Calculated properties

Task: estimate the DFT-PBEsol result for Cu3GeN (Pm-3m, #221).
Answer: unit cell volume (Z = 1) 60.93 Å³

Q: What does PET-MAD-S 1.6 (machine-learned potential) give for MgSc3In (Cmcm)?
A: The unit cell volume is 462.9 Å³, the number of atoms in the cell is 20 and the volume per atom is 23.15 Å³.

Q: What does r²SCAN+rVV10 give for LiAu2Bi (Cmcm, #63)?
A: The unit cell volume (16 atoms) is 314.4 Å³ and the volume per atom is 19.65 Å³.

Task: estimate the BEEF-vdW result for EuNiIn5 (P4/mmm, #123).
Answer: volume of the unit cell 171.6 Å³, number of atoms in the cell 7 and volume per atom 24.52 Å³

Task: estimate the r²SCAN+rVV10 result for K2TeSe2 (Cmc21, #36).
Answer: unit cell volume 626.0 Å³ and number of atoms in the cell 20

Q: What does DFT-PBEsol give for InAlSb2 (P-4m2, #115)?
A: The unit-cell volume is 127.3 Å³ and the number of formula units Z is 1.

Q: What does DFT-r2SCAN give for LaY2Ga (P4/mmm, #123)?
A: The cell volume V is 115.8 Å³ and the number of formula units Z is 1.

Q: What does SevenNet-l3i5+D3(BJ) (machine-learned potential) give for ZnSnO2 (P4mm, #99)?
A: The cell volume (Z = 1) is 65.72 Å³.

Task: estimate the DFT-HSE06 result for SrNa2SiTe4 (I222, #23).
Answer: cell volume 547.9 Å³ and number of atoms in the cell 16

Q: What does DFT-r2SCAN give for LaRhP (I41md, #109)?
A: The cell volume V is 246.7 Å³ and the number of formula units Z is 4.

Q: What does DFT-HSE06 give for zinc-blende InP (F-43m)?
A: The volume of the unit cell is 205.8 Å³, the number of formula units Z is 4 and the volume per atom is 25.73 Å³.

Q: What does DFT-r2SCAN give for PtCuGaMg (F-43m, #216)?
A: The conventional cell volume (Z = 4) is 231.6 Å³.

Task: estimate the PET-OMat-S (machine-learned potential) result for RbBaAs (P63/mmc, #194).
Answer: conventional cell volume (Z = 2) 215.9 Å³ and volume per atom 35.98 Å³

Task: estimate the DFT-r2SCAN result for Au5GaAl (Imma, #74).
Answer: volume of the conventional unit cell (28 atoms) 520.0 Å³

Task: estimate the MACE-MPA-0 (machine-learned potential) result for HfW4C5 (P-6m2).
Answer: unit cell volume 106.9 Å³ and number of formula units Z 1

Task: estimate the LAK result for MgLu3C (Pm-3m, #221).
Answer: volume of the conventional unit cell 115.2 Å³ and number of atoms in the cell 5